r2SCAN+U shifted to the HSE06 gap predicts that BiNiPtO6 [P42nm] has a calculated absorption onset energy minus bandgap of 0.08 eV, an absorption threshold for vertical transitions at α = 10 μm⁻¹ of 1.03 eV, a direct absorption coefficient at 589 nm of 29 per μm and a photovoltaic efficiency limit of a 0.5 μm film from direct optical transitions of 28.0 %.
r2SCAN shifted to the HSE06 gap+SOC predicts that BaBiS2F [P4/nmm] has a calculated absorption onset energy minus bandgap of 0.01 eV and a photovoltaic efficiency limit of a 0.5 μm film from direct optical transitions of 26.5 %.
r2SCAN shifted to the HSE06 gap predicts that MgNb2O4 [Pbcm] has a calculated absorption onset energy minus bandgap of 0.40 eV, an absorption threshold for vertical transitions at α = 10 μm⁻¹ of 2.66 eV, a direct absorption coefficient at 589 nm of 0.00 per μm and a photovoltaic efficiency limit of a 0.5 μm film from direct optical transitions of 11.7 %.
r2SCAN shifted to the HSE06 gap predicts that Sr2Ru3O10 [P-1] has a calculated absorption onset energy minus bandgap of 0.22 eV, an absorption threshold for vertical transitions at α = 10 μm⁻¹ of 1.84 eV, a direct absorption coefficient at 589 nm of 17 per μm and a photovoltaic efficiency limit of a 0.5 μm film from direct optical transitions of 24.8 %.
r2SCAN shifted to the HSE06 gap gives LaCu3S3 [R-3] a calculated absorption onset energy minus bandgap of 0.48 eV, an absorption threshold for vertical transitions at α = 10 μm⁻¹ of 2.64 eV, a direct absorption coefficient at 589 nm of 0.00 per μm and a photovoltaic efficiency limit of a 0.5 μm film from direct optical transitions of 10.2 %.
r2SCAN shifted to the HSE06 gap predicts that Ag2BiScS4 [P2/m] has a calculated absorption onset energy minus bandgap of 0.92 eV, an absorption threshold for vertical transitions at α = 10 μm⁻¹ of 2.67 eV, a direct absorption coefficient at 589 nm of 0.00 per μm and a photovoltaic efficiency limit of a 0.5 μm film from direct optical transitions of 8.4 %.
r2SCAN shifted to the HSE06 gap gives CaRhTeO6 [P312] a calculated absorption onset energy minus bandgap of 0.09 eV, an absorption threshold for vertical transitions at α = 10 μm⁻¹ of 1.86 eV, a direct absorption coefficient at 589 nm of 26 per μm and a photovoltaic efficiency limit of a 0.5 μm film from direct optical transitions of 21.2 %.
r2SCAN+rVV10 shifted to the HSE06 gap predicts that FrK2Ag3As2 [R-3m] has a calculated absorption onset energy minus bandgap of 0.04 eV, an absorption threshold for vertical transitions at α = 10 μm⁻¹ of 2.23 eV, a direct absorption coefficient at 589 nm of 6.4 per μm and a photovoltaic efficiency limit of a 0.5 μm film from direct optical transitions of 29.8 %.
r2SCAN+rVV10 shifted to the HSE06 gap predicts that Ca2HgUS6 [R3] has a calculated absorption onset energy minus bandgap of 0.24 eV, an absorption threshold for vertical transitions at α = 10 μm⁻¹ of 2.84 eV, a direct absorption coefficient at 589 nm of 0.00 per μm and a photovoltaic efficiency limit of a 0.5 μm film from direct optical transitions of 9.6 %.
r2SCAN+rVV10 shifted to the HSE06 gap gives Sr3Tm2UP6 [C2/m] (remark: 4f levels left out) a calculated absorption onset energy minus bandgap of 0.06 eV, an absorption threshold for vertical transitions at α = 10 μm⁻¹ of 1.78 eV, a direct absorption coefficient at 589 nm of 29 per μm and a photovoltaic efficiency limit of a 0.5 μm film from direct optical transitions of 30.8 %.
r2SCAN+rVV10 shifted to the HSE06 gap predicts that Rb3NaCe3S8 [R-3m] has a calculated absorption onset energy minus bandgap of 0.11 eV, an absorption threshold for vertical transitions at α = 10 μm⁻¹ of 2.57 eV, a direct absorption coefficient at 589 nm of 1.4 per μm and a photovoltaic efficiency limit of a 0.5 μm film from direct optical transitions of 19.6 %.
r2SCAN shifted to the HSE06 gap gives CsNaPbO3 [Cmcm] a calculated absorption onset energy minus bandgap of 0.20 eV, an absorption threshold for vertical transitions at α = 10 μm⁻¹ of 3.45 eV, a direct absorption coefficient at 589 nm of 0.00 per μm and a photovoltaic efficiency limit of a 0.5 μm film from direct optical transitions of 9.2 %.
r2SCAN+rVV10 shifted to the HSE06 gap gives CsKAuP [P21/m] a calculated absorption onset energy minus bandgap of 0.32 eV, an absorption threshold for vertical transitions at α = 10 μm⁻¹ of 2.38 eV, a direct absorption coefficient at 589 nm of 2.1 per μm and a photovoltaic efficiency limit of a 0.5 μm film from direct optical transitions of 24.8 %.
r2SCAN+rVV10 shifted to the HSE06 gap predicts that Ca3BiP [C2/m] has a calculated absorption onset energy minus bandgap of 0.51 eV, an absorption threshold for vertical transitions at α = 10 μm⁻¹ of 2.11 eV, a direct absorption coefficient at 589 nm of 10 per μm and a photovoltaic efficiency limit of a 0.5 μm film from direct optical transitions of 18.6 %.
r2SCAN shifted to the HSE06 gap predicts that LaAlIrO6 [P-31c] has a calculated absorption onset energy minus bandgap of 0.22 eV, an absorption threshold for vertical transitions at α = 10 μm⁻¹ of 2.25 eV, a direct absorption coefficient at 589 nm of 2.2 per μm and a photovoltaic efficiency limit of a 0.5 μm film from direct optical transitions of 19.0 %.
r2SCAN+rVV10 shifted to the HSE06 gap predicts that BaCuTaSe4 [P21/m] has a calculated absorption onset energy minus bandgap of 0.52 eV, an absorption threshold for vertical transitions at α = 10 μm⁻¹ of 2.76 eV, a direct absorption coefficient at 589 nm of 0.15 per μm and a photovoltaic efficiency limit of a 0.5 μm film from direct optical transitions of 14.1 %.
r2SCAN+rVV10 shifted to the HSE06 gap predicts that KAmAsS4 [P21/m] has a calculated absorption onset energy minus bandgap of 0.05 eV, an absorption threshold for vertical transitions at α = 10 μm⁻¹ of 1.16 eV, a direct absorption coefficient at 589 nm of 0.19 per μm and a photovoltaic efficiency limit of a 0.5 μm film from direct optical transitions of 24.6 %.
r2SCAN+U shifted to the HSE06 gap gives Zn2FeWO6 [P21/c] a calculated absorption onset energy minus bandgap of 0.18 eV, an absorption threshold for vertical transitions at α = 10 μm⁻¹ of 3.59 eV, a direct absorption coefficient at 589 nm of 0.00 per μm and a photovoltaic efficiency limit of a 0.5 μm film from direct optical transitions of 15.7 %.
r2SCAN+rVV10 shifted to the HSE06 gap predicts that RbCuAu2S2 [C2/m] has a calculated absorption onset energy minus bandgap of 0.62 eV, an absorption threshold for vertical transitions at α = 10 μm⁻¹ of 2.97 eV, a direct absorption coefficient at 589 nm of 0.00 per μm and a photovoltaic efficiency limit of a 0.5 μm film from direct optical transitions of 7.6 %.
r2SCAN+rVV10 shifted to the HSE06 gap predicts that Cs2AuCl5 [I4mm] has a calculated absorption onset energy minus bandgap of 0.35 eV, an absorption threshold for vertical transitions at α = 10 μm⁻¹ of 2.06 eV, a direct absorption coefficient at 589 nm of 34 per μm and a photovoltaic efficiency limit of a 0.5 μm film from direct optical transitions of 14.7 %.
r2SCAN+rVV10 shifted to the HSE06 gap predicts that Li3YU2Te6 [C2/m] has a calculated absorption onset energy minus bandgap of 0.04 eV, an absorption threshold for vertical transitions at α = 10 μm⁻¹ of 1.30 eV, a direct absorption coefficient at 589 nm of 16 per μm and a photovoltaic efficiency limit of a 0.5 μm film from direct optical transitions of 29.7 %.
r2SCAN shifted to the HSE06 gap predicts that LiLa2CuO2Te2 [P-4m2] has a calculated absorption onset energy minus bandgap of 0.13 eV, an absorption threshold for vertical transitions at α = 10 μm⁻¹ of 3.51 eV, a direct absorption coefficient at 589 nm of 0.00 per μm and a photovoltaic efficiency limit of a 0.5 μm film from direct optical transitions of 6.8 %.
r2SCAN+rVV10 shifted to the HSE06 gap predicts that KNaPdTe2 [Cmc21] has a calculated absorption onset energy minus bandgap of 0.50 eV, an absorption threshold for vertical transitions at α = 10 μm⁻¹ of 2.01 eV and a photovoltaic efficiency limit of a 0.5 μm film from direct optical transitions of 17.5 %.
r2SCAN+rVV10 shifted to the HSE06 gap predicts that CsPaTe2Cl [P21/m] has a calculated absorption onset energy minus bandgap of 0.13 eV, an absorption threshold for vertical transitions at α = 10 μm⁻¹ of 3.75 eV, a direct absorption coefficient at 589 nm of 0.00 per μm and a photovoltaic efficiency limit of a 0.5 μm film from direct optical transitions of 10.7 %.
r2SCAN shifted to the HSE06 gap gives Ca2PbSnS4 [P2/m] a calculated absorption onset energy minus bandgap of 0.51 eV, an absorption threshold for vertical transitions at α = 10 μm⁻¹ of 3.27 eV, a direct absorption coefficient at 589 nm of 0.24 per μm and a photovoltaic efficiency limit of a 0.5 μm film from direct optical transitions of 12.6 %.
r2SCAN+rVV10 shifted to the HSE06 gap gives Ba2ThTiS6 [C2/m] a calculated absorption onset energy minus bandgap of 0.28 eV, an absorption threshold for vertical transitions at α = 10 μm⁻¹ of 2.26 eV, a direct absorption coefficient at 589 nm of 2.9 per μm and a photovoltaic efficiency limit of a 0.5 μm film from direct optical transitions of 21.2 %.
r2SCAN shifted to the HSE06 gap predicts that Ba3NiON2 [P4/mmm] has a calculated absorption onset energy minus bandgap of 0.18 eV, an absorption threshold for vertical transitions at α = 10 μm⁻¹ of 2.34 eV, a direct absorption coefficient at 589 nm of 0.86 per μm and a photovoltaic efficiency limit of a 0.5 μm film from direct optical transitions of 20.0 %.
r2SCAN shifted to the HSE06 gap predicts that Tb3In5S12 [P21/m] (remark: 4f levels left out) has a calculated absorption onset energy minus bandgap of 0.11 eV, an absorption threshold for vertical transitions at α = 10 μm⁻¹ of 3.17 eV, a direct absorption coefficient at 589 nm of 0.00 per μm and a photovoltaic efficiency limit of a 0.5 μm film from direct optical transitions of 11.3 %.
r2SCAN shifted to the HSE06 gap predicts that MgNb2Co3Sb3 [Cc] has a calculated absorption onset energy minus bandgap of 0.23 eV, an absorption threshold for vertical transitions at α = 10 μm⁻¹ of 2.01 eV, a direct absorption coefficient at 589 nm of 21 per μm and a photovoltaic efficiency limit of a 0.5 μm film from direct optical transitions of 24.4 %.
r2SCAN shifted to the HSE06 gap predicts that RuAsP [Pmn21] has a calculated absorption onset energy minus bandgap of 0.55 eV, an absorption threshold for vertical transitions at α = 10 μm⁻¹ of 1.95 eV, a direct absorption coefficient at 589 nm of 20 per μm and a photovoltaic efficiency limit of a 0.5 μm film from direct optical transitions of 17.2 %.
r2SCAN+rVV10 shifted to the HSE06 gap predicts that α-K2Hg3Sn2S8 has a calculated absorption onset energy minus bandgap of 0.91 eV, an absorption threshold for vertical transitions at α = 10 μm⁻¹ of 3.47 eV, a direct absorption coefficient at 589 nm of 0.00 per μm and a photovoltaic efficiency limit of a 0.5 μm film from direct optical transitions of 3.1 %.
r2SCAN+rVV10 shifted to the HSE06 gap predicts that TlICl [I4/mmm] has a calculated absorption onset energy minus bandgap of 0.23 eV, an absorption threshold for vertical transitions at α = 10 μm⁻¹ of 2.91 eV, a direct absorption coefficient at 589 nm of 0.00 per μm and a photovoltaic efficiency limit of a 0.5 μm film from direct optical transitions of 8.5 %.